Computed values

[r²SCAN] orthorhombic Ca7Ge3N2 (space group Cmmm, #65): magnetic moment per formula unit = 0.00 μB
[r2SCAN+rVV10] orthorhombic MnCo5Ga6 (space group Immm, #71) (remark: other calculations of this phase find no net moment): magnetic moment = 6.71 μB per formula unit
[r²SCAN] orthorhombic Ca2Ni (space group Pnma, #62): total spin moment = 0.00 μB/formula unit
[r2SCAN+D4] tetragonal HfSiTe (space group P4/nmm, #129): total magnetic moment = 0.00 μB per formula unit
[HSE06] orthorhombic Cu2ThUN2Se2 (space group Pmma, #51): net magnetic moment per f.u. = 0.00 μ_B
[PBE+U] orthorhombic CsMn2F5 (space group Imma, #74): magnetic moment per formula unit = 0.00 μB
[revPBE] TiZr2Ge (space group R-3m) (remark: not the ground state): magnetic moment per formula unit = 0.00 μB
[rMS-RPBEl] B2 NiMn (space group Pm-3m): total magnetic moment per formula unit = 4.76 μB
[r²SCAN] LuPdPtSn (space group F-43m): magnetic moment = 0.00 μB per formula unit
[r2SCANh] hexagonal La3CuSnS7 (space group P63, #173): net moment per formula unit = 0.00 μB
[r²SCAN] cubic Ti2NbAu (space group Fm-3m, #225): net magnetic moment = 0.00 μB per formula unit
[r2SCAN+rVV10] trigonal FeCoSi (space group P3m1, #156): net moment per formula unit = 3.0 μB